Ca₂Fe₂La₃N₇Nb₂P₂ (I4/mmm, No. 139), double counting: fixed, bands: r2scan, kelvin: 600 | r2SCAN+DMFT at 600 K with a fixed double counting, paramagnetic | paramagnet's gap by DMFT: 0.0 eV | paramagnet's largest lasting local moment along one axis by DMFT: 0.47 μB | largest instantaneous local moment along one axis by DMFT: 1.85 μB
Co₂Ni (Immm, No. 71) | PBEsol+DMFT at 600 K with a fixed double counting, paramagnetic | paramagnet's gap by DMFT: 0.0 eV | mass enhancement by DMFT: 2.20 | electronic heat capacity coefficient γ by DMFT, per formula unit: 47.7 mJ/(mol K²) | largest instantaneous local moment along one axis by DMFT: 1.63 μB | paramagnet's largest lasting local moment along one axis by DMFT: 0.80 μB